DFT results

spinel CaS4Y2 was studied in r²SCAN, where its cell volume V (56 atoms) equals 1515 Å³.
I6In2LuRb (R3, #146) was studied in r²SCAN, where its cell volume V (hexagonal axes, 30 atoms) equals 1427 Å³ and its volume per atom equals 47.58 Å³.
Within r²SCAN, FKNb2O6Sr (Ima2, #46) is found to have a cell volume V of 613.8 Å³ and a number of atoms in the cell of 44.
Cl2Nb2SeTe (P3m1, #156) was studied in r²SCAN+D4, where its cell volume V (6 atoms) equals 135.7 Å³.
Within DFT-LDA, ZnGeO3 (Amm2) is found to have a cell volume V (Z = 2) of 138.2 Å³.
Sc2InGa2N5 (Cm) was studied in GGA-PBE, where its cell volume V equals 224.6 Å³, its number of atoms in the cell equals 20 and its volume per atom equals 11.23 Å³.
Within GGA-PBEsol, neodymium(III) selenide (P-3m1, #164) is found to have a cell volume V of 135.1 Å³ and a number of formula units Z of 1.
Within SOGGA, Ir2Ru3Sc6 (Immm, #71) is found to have a cell volume V of 378.4 Å³, a number of formula units Z of 2 and a volume per atom of 17.20 Å³.
Within r²SCAN, Nb6PdRh (Pm-3, #200) is found to have a cell volume V (Z = 1) of 137.6 Å³.
gamma-titanium aluminide was studied in rev-vdW-DF2, where its cell volume V equals 32.19 Å³ and its number of atoms in the cell equals 2.
Within GGA-PBEsol, Cd4Se5TeZn2 (Cm, #8) is found to have a cell volume V (Z = 2) of 651.6 Å³.
AlC3NSi3 (Pmm2, #25) was studied in HSE, where its cell volume V (Z = 1) equals 82.56 Å³.
ferroelectric orthorhombic hafnia was studied in GGA-PBEsol, where its cell volume V (Z = 4) equals 130.6 Å³.
H2Li2O5Se (P21, #4) was studied in MACE-MPA-0 (machine-learned potential), where its cell volume V equals 240.8 Å³ and its number of atoms in the cell equals 20.
Pt4NiAl2Ru3 (Amm2) was studied in GGA-PBEsol, where its cell volume V (Z = 2) equals 274.6 Å³.
Within MACE-MPA-0 (machine-learned potential), Rb2K2OBr2 (I4/mmm) is found to have a cell volume V (Z = 2) of 481.9 Å³ and a volume per atom of 34.42 Å³.
Within r²SCAN, AgCaF4 (I4/mcm, #140) is found to have a cell volume V of 328.1 Å³ and a number of atoms in the cell of 24.
Within PET-MAD-S 1.6 (machine-learned potential), Al2AsN (Pmn21, #31) is found to have a cell volume V (Z = 2) of 123.4 Å³ and a volume per atom of 15.42 Å³.
Within PBE+D3(BJ), Al2BInN4 (Amm2, #38) is found to have a cell volume V (Z = 4) of 453.5 Å³.
C9H11CdCl2NO6 (P-1, #2) was studied in r²SCAN+rVV10, where its cell volume V equals 636.6 Å³ and its number of atoms in the cell equals 60.
Within r²SCAN, MnCoIrAl (F-43m) is found to have a cell volume V (16 atoms) of 208.2 Å³.
Within r²SCAN+rVV10, GaHf3In2Ir3Mg3 (Imm2, #44) is found to have a cell volume V of 408.5 Å³ and a number of atoms in the cell of 24.
AgCu4Sr (F-43m, #216) was studied in PET-MAD-S 1.6 (machine-learned potential), where its cell volume V equals 384.6 Å³ and its number of atoms in the cell equals 24.
Within r²SCAN, Al17BeFe9 (I4mm, #107) is found to have a cell volume V (54 atoms) of 672.3 Å³.